compound, symmetry, case, theory, remark, net magnetic moment μ [Bohr magnetons per atom]
HoTh2Si2, P4/mbm, -, r2SCAN meta-GGA, 4f moments left out, 0.00
Y6RuBr10, No. 2, -, r2SCAN+rVV10, -, 0.00
Ti3AsN, No. 63, -, r2SCAN meta-GGA, -, 0.00
Ti3Sn, No. 63, -, r2SCAN meta-GGA, -, 0.00
MnPd2Ag, No. 139, -, r2SCAN meta-GGA, -, 0.00
ErZrBi, No. 129, at 1.5 GPa, DFT (PBEsol), "doubtful: the cells may be in different spin or electronic states, so their differences needn't come from the stated change", 0.79
ZrSbAs, Pnma, -, r2SCAN+rVV10, -, 0.00
bismuth cuprate, No. 139, -, r2SCAN meta-GGA, -, 0.00
SbO(PO4), C2/c, -, r2SCAN meta-GGA, -, 0.00
ReOs2, No. 63, -, r2SCAN meta-GGA, -, 0.00
RhAu, I41/amd, -, DFT (PBEsol), -, 0.42
Ca5PuTe6, No. 12, -, r2SCAN+rVV10, -, 0.49
FeCo3Pt4, No. 51, -, r2SCAN meta-GGA, -, 1.37
BaY2SnSe6, No. 12, -, r2SCAN meta-GGA, -, 0.00
thulium nickel borocarbide, No. 139, -, PBE+D3, 4f moments left out, 0.00
Cr3O5, No. 15, -, r2SCAN+U, -, 1.00
TbPt2Si2, No. 139, -, DFT-LDA, -, 1.17
BiZn2VO6, P-1, -, HSEsol, -, 0.00
K4PbGe3, I-4, -, r2SCAN meta-GGA, -, 0.00
CrPaF6, No. 139, -, r2SCAN+U, -, 0.62
Ga6Se, No. 166, -, r2SCAN meta-GGA, -, 0.00
SrHg3Ti4O12, No. 204, -, HSEsol, -, 0.00
VIr2, No. 141, -, vdW-DF2, -, 0.00
Ba2CoB2O6, No. 166, "+3.6% biaxial strain in the (0001) plane, other dimensions held", r2SCAN meta-GGA, -, 0.27